{"compound": "Rb2UMoSb2O12", "space_group": "Pmc21", "system": "temperature: 300", "method": "Boltzmann equation in PET-OMat, on a structure that the potential relaxed and DFT didn't", "mean phonon thermal conductivity κph at 300 K from the Peierls-Boltzmann equation with a learned interatomic potential [W/m·K]": 1.17, "maximum directional lattice thermal conductivity κ_lat at T = 300 K (BTE with MLIP force constants) [W/m·K]": 1.41, "smallest eigenvalue of κ_lat (ML potential, phonon BTE, T = 300 K) [W/m·K]": 1.03, "ratio of maximum to minimum directional lattice thermal conductivity at 300 K from the Boltzmann transport equation with a machine learning interatomic potential": 1.37, "Tr(κL)/3 of the isotope-pure crystal at 300 K from the phonon Boltzmann equation with an ML interatomic potential [W/m·K]": 1.17, "mean relative phonon linewidth at 300 K (BTE, machine-learning potential) [%]": 3.30}
{"compound": "TaNiGa", "space_group": "F-43m", "system": "temperature: 300", "method": "Boltzmann equation in PET-MAD, on a structure that the potential relaxed and DFT didn't", "mean phonon thermal conductivity κph at 300 K from the Peierls-Boltzmann equation with a learned interatomic potential [W/m·K]": 20.43, "maximum directional lattice thermal conductivity κ_lat at T = 300 K (BTE with MLIP force constants) [W/m·K]": 20.43, "smallest eigenvalue of κ_lat (ML potential, phonon BTE, T = 300 K) [W/m·K]": 20.43, "ratio of maximum to minimum directional lattice thermal conductivity at 300 K from the Boltzmann transport equation with a machine learning interatomic potential": 1.00, "Tr(κL)/3 of the isotope-pure crystal at 300 K from the phonon Boltzmann equation with an ML interatomic potential [W/m·K]": 20.64, "mean relative phonon linewidth at 300 K (BTE, machine-learning potential) [%]": 0.58}
{"compound": "GaAl3Sb4", "space_group": "P-43m", "system": "temperature: 300", "method": "Boltzmann equation in PET-MAD, on a structure that the potential relaxed and DFT didn't", "mean phonon thermal conductivity κph at 300 K from the Peierls-Boltzmann equation with a learned interatomic potential [W/m·K]": 32.24, "maximum directional lattice thermal conductivity κ_lat at T = 300 K (BTE with MLIP force constants) [W/m·K]": 32.24, "smallest eigenvalue of κ_lat (ML potential, phonon BTE, T = 300 K) [W/m·K]": 32.24, "ratio of maximum to minimum directional lattice thermal conductivity at 300 K from the Boltzmann transport equation with a machine learning interatomic potential": 1.00, "Tr(κL)/3 of the isotope-pure crystal at 300 K from the phonon Boltzmann equation with an ML interatomic potential [W/m·K]": 32.74, "mean relative phonon linewidth at 300 K (BTE, machine-learning potential) [%]": 0.40}
{"compound": "Rb3TlRe4Se10", "space_group": "R3", "system": "temperature: 300", "method": "Boltzmann equation in PET-MAD, on a structure that the potential relaxed and DFT didn't", "mean phonon thermal conductivity κph at 300 K from the Peierls-Boltzmann equation with a learned interatomic potential [W/m·K]": 0.23, "maximum directional lattice thermal conductivity κ_lat at T = 300 K (BTE with MLIP force constants) [W/m·K]": 0.23, "smallest eigenvalue of κ_lat (ML potential, phonon BTE, T = 300 K) [W/m·K]": 0.23, "ratio of maximum to minimum directional lattice thermal conductivity at 300 K from the Boltzmann transport equation with a machine learning interatomic potential": 1.01, "Tr(κL)/3 of the isotope-pure crystal at 300 K from the phonon Boltzmann equation with an ML interatomic potential [W/m·K]": 0.23, "mean relative phonon linewidth at 300 K (BTE, machine-learning potential) [%]": 4.50}
{"compound": "TlCuTe2", "space_group": "P-4m2", "system": "temperature: 300", "method": "Boltzmann equation in PET-MAD, on a structure that the potential relaxed and DFT didn't", "mean phonon thermal conductivity κph at 300 K from the Peierls-Boltzmann equation with a learned interatomic potential [W/m·K]": 5.21, "maximum directional lattice thermal conductivity κ_lat at T = 300 K (BTE with MLIP force constants) [W/m·K]": 5.77, "smallest eigenvalue of κ_lat (ML potential, phonon BTE, T = 300 K) [W/m·K]": 4.10, "ratio of maximum to minimum directional lattice thermal conductivity at 300 K from the Boltzmann transport equation with a machine learning interatomic potential": 1.41, "Tr(κL)/3 of the isotope-pure crystal at 300 K from the phonon Boltzmann equation with an ML interatomic potential [W/m·K]": 5.26, "mean relative phonon linewidth at 300 K (BTE, machine-learning potential) [%]": 1.72}
{"compound": "HgBe5I12", "space_group": "C2", "system": "temperature: 300", "method": "Boltzmann equation in PET-MAD, on a structure that the potential relaxed and DFT didn't", "mean phonon thermal conductivity κph at 300 K from the Peierls-Boltzmann equation with a learned interatomic potential [W/m·K]": 0.26, "maximum directional lattice thermal conductivity κ_lat at T = 300 K (BTE with MLIP force constants) [W/m·K]": 0.40, "smallest eigenvalue of κ_lat (ML potential, phonon BTE, T = 300 K) [W/m·K]": 0.17, "ratio of maximum to minimum directional lattice thermal conductivity at 300 K from the Boltzmann transport equation with a machine learning interatomic potential": 2.30, "Tr(κL)/3 of the isotope-pure crystal at 300 K from the phonon Boltzmann equation with an ML interatomic potential [W/m·K]": 0.26, "mean relative phonon linewidth at 300 K (BTE, machine-learning potential) [%]": 5.00}
{"compound": "LiCu2TaSe4", "space_group": "P-42m", "system": "temperature: 300", "method": "Boltzmann equation in PET-MAD, on a structure that the potential relaxed and DFT didn't", "mean phonon thermal conductivity κph at 300 K from the Peierls-Boltzmann equation with a learned interatomic potential [W/m·K]": 4.86, "maximum directional lattice thermal conductivity κ_lat at T = 300 K (BTE with MLIP force constants) [W/m·K]": 6.09, "smallest eigenvalue of κ_lat (ML potential, phonon BTE, T = 300 K) [W/m·K]": 2.41, "ratio of maximum to minimum directional lattice thermal conductivity at 300 K from the Boltzmann transport equation with a machine learning interatomic potential": 2.53, "Tr(κL)/3 of the isotope-pure crystal at 300 K from the phonon Boltzmann equation with an ML interatomic potential [W/m·K]": 4.92, "mean relative phonon linewidth at 300 K (BTE, machine-learning potential) [%]": 2.46}
{"compound": "EuTa2WS6", "space_group": "R32", "system": "temperature: 300", "method": "Boltzmann equation in PET-OMat, on a structure that the potential relaxed and DFT didn't", "mean phonon thermal conductivity κph at 300 K from the Peierls-Boltzmann equation with a learned interatomic potential [W/m·K]": 9.23, "maximum directional lattice thermal conductivity κ_lat at T = 300 K (BTE with MLIP force constants) [W/m·K]": 11.92, "smallest eigenvalue of κ_lat (ML potential, phonon BTE, T = 300 K) [W/m·K]": 3.85, "ratio of maximum to minimum directional lattice thermal conductivity at 300 K from the Boltzmann transport equation with a machine learning interatomic potential": 3.09, "Tr(κL)/3 of the isotope-pure crystal at 300 K from the phonon Boltzmann equation with an ML interatomic potential [W/m·K]": 9.47, "mean relative phonon linewidth at 300 K (BTE, machine-learning potential) [%]": 0.34}